DFT results

Task: estimate the r2SCAN meta-GGA result for AlGe2NdO7 [P21/c].
Answer: mean atoms-in-molecules (AIM) charge on Nd 2.31 e, mean atoms-in-molecules (AIM) charge on Al 2.59 e, mean atoms-in-molecules (AIM) charge on Ge 2.49 e and mean atoms-in-molecules (AIM) charge on O -1.41 e

Task: estimate the r2SCAN+U+rVV10 result for Cl5FeI [C2/c].
Answer: volume 30.1 Å³/atom

Task: estimate the DFT-LDA result for GeSc2Se6Si [R3] ((0001) plane strained biaxially by -3%).
Answer: computed direct gap E_g,dir 1.024 eV

Q: What does HSE06 hybrid DFT give for a random alloy of Ga1.5B0.5Se3 [Cc]?
A: The separation between the VBM and the conduction-band edge close to wave vector (0.36, 1, −0.37) is 2.19 eV, the E_c(k) − E_VBM at zone-boundary k = (0.5, 0.5, −0.5) is 2.43 eV and the E_c(k) − E_VBM at zone-boundary k = (0, 1, 0) is 2.59 eV.

Q: What does r2SCAN meta-GGA give for Ba2O6RuSm [Fm-3m]?
A: The net non-4f magnetic moment is 0.00 μB per formula unit.

Q: What does r2SCAN meta-GGA give for the I impurity in Co at T = 750 K?
A: The grain boundary segregation free energy is -1.430 eV, the strongest segregation energy is -1.499 eV and the volume change per solute atom is 10.242 Å3.

Task: estimate the r2SCAN meta-GGA result for In4SbSe3 [I4/mmm].
Answer: a 5.934 Å, c-axis length 11.73 Å, density ρ 6.578 g/cm³, mean nearest-neighbor separation 2.918 Å and minimum atomic pair distance r_min 2.883 Å

Q: What does r2SCAN with HSE06 band edges give for the NbSi2/diamond (111) interface (remark: this method failed its lab check)?
A: The electron injection barrier is 4.10 eV and the hole injection barrier is 1.19 eV.

Q: What does TASK give for Fe4Ni2PdPt [Cmmm]?
A: The electronic DOS in a window of about ±0.2 eV centered on the Fermi energy is 0.576 states/eV per atom, the spin polarization P close to the Fermi level is -61.18 % and the maximum atom-resolved spin moment is 3.176 μ_B.

Q: What does r2SCAN+rVV10 with HSE06 band edges give for the Ba3In2O6 (001)/TiO2 (100) [P42/mnm] interface?
A: The VBM of Ba3In2O6 relative to TiO2 is 0.579 eV and the CBM of Ba3In2O6 relative to TiO2 is -0.680 eV.

Task: estimate the r2SCAN meta-GGA result for the (110) surface of Ir2FeGa [Fm-3m].
Answer: surface formation energy 1.92 J m⁻²

Q: What does HSE06@PBE give for Cs2AgBiCl6 double perovskite [Fm-3m]?
A: The computed band gap E_g is 2.76 eV.
As measured, it has a band gap of 2.77 eV (double perovskite).

Q: What does r2SCAN with HSE06 band edges give for Mg incorporated on the Tb sublattice in FSTb [P4/nmm] (remark: further charges may be stable)?
A: The photoluminescence linewidth at room temperature for recombination of a conduction-band electron with the defect in charge state 0 is 0.49 eV.

Task: estimate the r2SCAN+U result for MoO2Te [P-1] (at T = 600 K).
Answer: median MFP of heat-carrying phonons 6.1 nm, median v_g (heat carriers) 2.6 km s⁻¹ and median relaxation time of heat-carrying phonons 2.5 ps

Task: estimate the r2SCAN meta-GGA result for As2C2NbV3 [P3m1].
Answer: DOS-weighted average of E − E_F over occupied As 4s states -11.97 eV, number of 4p electrons per arsenic atom in filled states 3.6 and DOS-weighted average of E − E_F over occupied As 4p states -4.19 eV

Task: estimate the r2SCAN meta-GGA result for CMg2Ni6 [Fm-3m].
Answer: number of 3d electrons per nickel atom in filled states 8.9, DOS-weighted average of E − E_F over occupied Ni 3d states -1.98 eV, number of 2p electrons per carbon atom in filled states 3.5 and DOS-weighted average of E − E_F over occupied C 2p states -5.94 eV